rock-salt CaTe (space group Fm-3m), at 600 K by r2SCAN+rVV10 → frequency below which heat is carried in 100 nm grains (50%) 67 cm-1, frequency below which heat is carried in 100 nm grains (90%) 99 cm-1
CuSnP2 (space group I-42d) by r2SCAN → formation energy -0.05 eV per atom
Sr3Ta2O8 (space group R-3m) by HSE06 → computed least direct gap 5.74 eV, density 6.05 g/cm³, energy above competing phases 86 meV/atom
Cs2GeBrCl4I (space group I4mm) by HSE06 → computed band gap 2.36 eV
Be3(AsO4)2·2H2O (space group C2/c) by r2SCAN → electron density of states mass 0.55 m_e, effective density of conduction states at 300 K 1e+19 per cm³, distance to the next conduction band 1.13 eV, hole mass 3.9 m_e, hole density of states mass 4.0 m_e, effective density of valence states at 300 K 2e+20 per cm³
UBrF2 (space group Cmcm) by r2SCAN+U → energy above hull 12 meV/atom, density 7.44 g/cm³
Ni3Cu (space group Pmm2) by r2SCAN → plasma frequency 6.05 eV, rms Fermi velocity 4.12 ×10⁵ m/s, resistivity times mean free path 7.24 ×10⁻¹⁶ Ω m², lowest plasma frequency 5.71 eV, highest plasma frequency 6.57 eV, resistivity times mean free path along best axis 5.66 ×10⁻¹⁶ Ω m²
GdBiTe3 (space group R3m) by r2SCAN+rVV10 (remark: the magnetic order is undecided) → largest atomic moment 7.03 μB, magnetisation 0.47 T, lead of parallel spins over the best other order -1 meV per magnetic atom
pyrite-type PdN2 (space group Pa-3) by HSE06 + spin-orbit coupling → undoped Seebeck coefficient (300 K) 10 μV/K, undoped Seebeck coefficient (600 K) 6 μV/K, undoped Seebeck coefficient (900 K) 5 μV/K
BiSb3Se8 (space group P1) by r2SCAN+D3(BJ) (remark: doubtful) → hole mass (harmonic mean over directions) 0.343 m_e
Mg7PtGe2 (space group P3m1) by r2SCAN → states at the Fermi level per eV per atom of its element (Pt 5d) 0.082, states at the Fermi level per eV per atom of its element (Ge 4s) 0.013, states at the Fermi level per eV per atom of its element (Ge 4p) 0.34
Ta2Zn3Ge (space group P63/mmc) by r2SCAN → quadrupole coupling size (Zn) 8.55 MHz, highest NQR line (Zn) 2.39 MHz, field gradient Vzz (Ge) 8.55 ×10²¹ V/m², field gradient's asymmetry (Ge) 0.00, quadrupole coupling size (Ge) 40.5 MHz, highest NQR line (Ge) 6.75 MHz
FeGaSn (space group F-43m) by PET-OMat-S (machine-learned potential) (remark: not the ground state) → longitudinal speed of sound in a polycrystal 3.345 km/s, transverse speed of sound in a polycrystal 1.863 km/s, elastic Debye temperature 234.9 K
HfO2 (space group P42/nmc), at 7.5 GPa by r2SCAN → lowest optical phonon at the zone centre (negative if imaginary) 114.9 cm⁻¹
HgZn3S2Se2 (space group Pm), +2% uniaxial strain along [100] by HSE06 → lattice constant a 6.708 Å, lattice constant b 3.985 Å, lattice constant c 6.939 Å, density 5.540 g/cm³, mean distance to the nearest neighbour 2.413 Å, shortest distance from Zn to its first shell of neighbours 2.345 Å
RbInAs2O7 (space group P-1) by r2SCAN → computed least direct gap 3.63 eV
ErPtSb (space group F-43m) by r2SCAN → mean Bader basin volume (Er) 15.8 Å³, mean Bader basin volume (Pt) 26.0 Å³, mean Bader basin volume (Sb) 27.8 Å³
antiperovskite Y3TlC (space group Pm-3m) by r2SCAN → states at Fermi level with spin-orbit coupling 0.06 per eV per atom
Ho4FeGa12 (space group Im-3m) by r2SCAN → plasma frequency 4.01 eV, rms Fermi velocity 6.31 ×10⁵ m/s, resistivity times mean free path 21.0 ×10⁻¹⁶ Ω m², spin polarisation of current -22 %
Cd2Ge2As3P (space group C2), at 600 K by r2SCAN+rVV10 → frequency below which heat is carried in 100 nm grains (50%) 44 cm-1, frequency below which heat is carried in 100 nm grains (90%) 121 cm-1
Si, Ga_Si-F_i complex by HSE06 → binding energy (positive if they attract) (Fermi level at the valence band's top) 0.85 eV, binding energy (positive if they attract) (Fermi level at mid-gap) 0.85 eV, binding energy (positive if they attract) (Fermi level at the conduction band's bottom) 0.17 eV, binding energy (positive if they attract) (between neutral defects) 1.99 eV
Bi2NiMnO6 (space group C2/c) by r2SCAN+U → formation energy -1.50 eV per atom
AgSn (space group P63/mmc) by r2SCAN → interband ε2 (3 eV) 4.7, interband ε2 (5 eV) 2.6
pre-perovskite PbTiO3 (space group I4/m), electrons by HSE06 + spin-orbit coupling → highest power factor over relaxation time (300 K) 4.9 ×10¹⁰ W/(m K² s), highest power factor over relaxation time (600 K) 10 ×10¹⁰ W/(m K² s), highest power factor over relaxation time (900 K) 15 ×10¹⁰ W/(m K² s)
Mg3(BO3)(OH)3 (space group P63/m), holes by HSE06 + spin-orbit coupling (remark: The holes are so heavy that they may hop rather than move in bands, which the calculation assumes) → Seebeck coefficient at 300 K (doping 1e+18 per cm³) 886 μV/K, Seebeck coefficient at 300 K (doping 1e+19 per cm³) 688 μV/K, Seebeck coefficient at 300 K (doping 1e+20 per cm³) 489 μV/K, Seebeck coefficient at 300 K (doping 1e+21 per cm³) 291 μV/K
Cr5P3 (space group I4/mcm) by r2SCAN → density 6.08 g/cm³
Sc6InSi2 (space group Immm) by r2SCAN → log moment slope with log volume 0.55, hydrostatic bulk modulus 78.9 GPa
LaCoRhGe2 (space group I-4m2) by r2SCAN → plasma frequency 3.35 eV, rms Fermi velocity 3.71 ×10⁵ m/s, resistivity times mean free path 17.1 ×10⁻¹⁶ Ω m², lowest plasma frequency 3.10 eV, highest plasma frequency 3.81 eV, resistivity times mean free path along best axis 14.0 ×10⁻¹⁶ Ω m²
W4Se5S3 (space group Cm), +1.5% uniaxial strain along [010], other dimensions held by GFN1-xTB (tight binding) → computed smallest direct gap 1.809 eV
MgCl2·4H2O (space group Pbcn) by r2SCAN+rVV10 → quadrupole coupling size (Cl) 4.34 MHz, highest NQR line (Cl) 2.34 MHz
CuPtF6 (space group P-1) by r2SCAN → bulk over shear modulus 2.48, longitudinal sound speed 3.30 km/s, transverse sound speed 1.69 km/s, mean sound speed 1.89 km/s, Debye temperature 245 K, minimum lattice thermal conductivity 0.70 W/(m K)
PtSeTe (space group P3m1), (11-20) surface, 9.9 Å film by LDA (remark: doubtful: it includes the strain energy of another functional's geometry) → surface energy 1.15 J/m²